monoclinic LiNiO$_2$ (Cc, #9) by a test of r2SCAN's magnetic order (no splitting calculated) -> HSE06 mean altermagnetic band splitting 0.000 eV
cubic Cu$_4$ICl$_3$ (P$\bar{4}$3m, #215) by GFN1-xTB (tight binding) -> volume 23 Å³/atom
LiBeAs (P4/nmm), (100) surface, 5.6 Å film by LDA -> computed E$_g$^dir 0.709 eV
rhombohedral GeS (R3m, #160) by rev-vdW-DF2 -> lowest optical phonon frequency at Γ (imaginary shown as negative) 113.0 cm-1
orthorhombic Cs$_5$Pd$_2$Pb$_{10}$ (Amm2, #38), spin-unpolarized by r2SCAN+rVV10 -> volume 39 Å³/atom
cubic Laves phase HfZn$_2$, (001)-plane biaxial strain: +1.6% by r²SCAN -> room-temperature resistivity 60 μΩ-cm
rutile TiO2 (P42/mnm) by PBE -> ε$_∞$ (isotropic average) 7.927, direction-averaged n(0) 2.815; vs measured: electronic permittivity 7.37 (rutile, weighted mean over directions), refractive index 2.9 (rutile, larger of the two principal indices)
BaBi2Sb (P4/mmm) by r²SCAN -> width of the energy window where the principal components of Re ε differ in sign 0.00 eV, CIE 1976 a,b chroma 6, L* value 88, color coordinate a* 1, b* (yellowness/blueness) 6, smallest eigenvalue of the plasma frequency tensor 6.14 eV